DFT results

Mg5Pt6Ag (space group Immm) was studied in r2SCAN, where its interband ε2 (3 eV) equals 11 and its interband ε2 (5 eV) equals 5.3.

Within r2SCAN, cubic ErTl$_3$ (space group Pm$\bar{3}$m) is found to have an interband ε2 (0.5 eV) of 145, an interband ε2 (0.75 eV) of 54, an interband ε2 (1 eV) of 42, an interband ε2 (1.25 eV) of 35, an interband ε2 (1.5 eV) of 26 and an interband ε2 (2 eV) of 15.

Within r2SCAN, tetragonal Zr$_2$AuIn (space group I4/mmm) is found to have an interband ε2 (0.5 eV) of 75, an interband ε2 (0.75 eV) of 43, an interband ε2 (1 eV) of 30, an interband ε2 (1.25 eV) of 20, an interband ε2 (1.5 eV) of 14 and an interband ε2 (2 eV) of 11.

rhombohedral Hf$_2$BBi (space group R$\bar{3}$m) was studied in r2SCAN, where its interband ε2 (0.5 eV) equals 20, its interband ε2 (0.75 eV) equals 22, its interband ε2 (1 eV) equals 22, its interband ε2 (1.25 eV) equals 24, its interband ε2 (1.5 eV) equals 24 and its interband ε2 (2 eV) equals 23.

Within r2SCAN, tetragonal MnNi$_9$Si$_2$ (space group P4/mmm) is found to have an interband ε2 (3 eV) of 12 and an interband ε2 (5 eV) of 7.4.

Within r2SCAN, NiAs-type chromium antimonide is found to have an interband ε2 (0.5 eV) of 41, an interband ε2 (0.75 eV) of 28, an interband ε2 (1 eV) of 18, an interband ε2 (1.25 eV) of 13, an interband ε2 (1.5 eV) of 16 and an interband ε2 (2 eV) of 19.

Within r2SCAN, BaRhP (space group P213) is found to have an interband ε2 (3 eV) of 11 and an interband ε2 (5 eV) of 5.4.

orthorhombic Mg$_5$HfPd$_6$ (space group Immm) was studied in r2SCAN, where its interband ε2 (3 eV) equals 8.1 and its interband ε2 (5 eV) equals 4.9.

hexagonal Zr$_4$AlSnN$_2$ (space group P$\bar{6}$m2) was studied in r2SCAN, where its interband ε2 (3 eV) equals 15 and its interband ε2 (5 eV) equals 7.4.

Within r2SCAN, orthorhombic Y$_3$Ir$_2$PdIn$_2$Sn (space group Amm2) is found to have an interband ε2 (3 eV) of 14 and an interband ε2 (5 eV) of 7.3.

Within r2SCAN, tetragonal Sc$_4$FeAu$_3$ (space group P4/mmm) is found to have an interband ε2 (3 eV) of 8.1 and an interband ε2 (5 eV) of 7.5.

Y2ZrRu3 (space group Cmmm) was studied in r2SCAN, where its interband ε2 (3 eV) equals 13 and its interband ε2 (5 eV) equals 11.

rhombohedral CoPtSn$_4$ (space group R$\bar{3}$m) was studied in r2SCAN, where its interband ε2 (3 eV) equals 19 and its interband ε2 (5 eV) equals 9.1.

Within r2SCAN, hexagonal RuNb$_4$S$_8$ (space group P6$_3$/mmc) is found to have an interband ε2 (3 eV) of 9.8 and an interband ε2 (5 eV) of 11.

Within r2SCAN, orthorhombic InSn$_4$ (space group Cmmm) is found to have an interband ε2 (3 eV) of 5.6 and an interband ε2 (5 eV) of 3.3.

Mg6AgAu (space group P-6m2) was studied in r2SCAN, where its interband ε2 (0.5 eV) equals 58, its interband ε2 (0.75 eV) equals 43, its interband ε2 (1 eV) equals 42, its interband ε2 (1.25 eV) equals 37, its interband ε2 (1.5 eV) equals 30 and its interband ε2 (2 eV) equals 11.

Within r2SCAN, monoclinic Sc$_2$Ru$_3$Al$_2$ (space group C2/m) is found to have an interband ε2 (0.5 eV) of 27, an interband ε2 (0.75 eV) of 42, an interband ε2 (1 eV) of 34, an interband ε2 (1.25 eV) of 36, an interband ε2 (1.5 eV) of 34 and an interband ε2 (2 eV) of 25.

orthorhombic BaSr$_5$Zn$_6$ (space group Cmmm) was studied in r2SCAN, where its interband ε2 (3 eV) equals 3.6 and its interband ε2 (5 eV) equals 3.9.

Within r2SCAN, HfRhGe (space group Pnma) is found to have an interband ε2 (0.5 eV) of 21, an interband ε2 (0.75 eV) of 16, an interband ε2 (1 eV) of 21, an interband ε2 (1.25 eV) of 29, an interband ε2 (1.5 eV) of 26 and an interband ε2 (2 eV) of 22.

Within r2SCAN, NbFeCoIr (space group Pmmm) is found to have an interband ε2 (3 eV) of 27 and an interband ε2 (5 eV) of 9.5.

Within r2SCAN, RhGa3 (space group P42/mnm) is found to have an interband ε2 (0.5 eV) of 34, an interband ε2 (0.75 eV) of 44, an interband ε2 (1 eV) of 26, an interband ε2 (1.25 eV) of 17, an interband ε2 (1.5 eV) of 12 and an interband ε2 (2 eV) of 23.

tetragonal Sr$_2$Au$_3$AlSn$_4$ (space group P$\bar{4}$m2) was studied in r2SCAN, where its interband ε2 (3 eV) equals 16 and its interband ε2 (5 eV) equals 5.1.

tetragonal La$_4$Cu$_2$O (space group I4/mmm) was studied in r2SCAN, where its interband ε2 (3 eV) equals 8.4 and its interband ε2 (5 eV) equals 4.7.

hexagonal Hf$_3$RuAl$_3$Ge$_2$ (space group P$\bar{6}$2m) was studied in r2SCAN, where its interband ε2 (0.5 eV) equals 41, its interband ε2 (0.75 eV) equals 36, its interband ε2 (1 eV) equals 26, its interband ε2 (1.25 eV) equals 22, its interband ε2 (1.5 eV) equals 17 and its interband ε2 (2 eV) equals 26.